DFT results

At the r²SCAN level, FeGa (P4/mmm) shows a r²SCAN-calculated μ_0M_s of 0.00 T.
At the r²SCAN level, CaCu5-type Co5Y shows a r²SCAN-calculated μ_0M_s of 1.11 T, a magnetic anisotropy field μ₀H_K calculated self-consistently with r²SCAN of 15.3 T, a theoretical limit of the maximum energy product (self-consistent r2SCAN) of 247 kJ/m³ and a self-consistent magnetic hardness factor κ at the r2SCAN level of 2.62.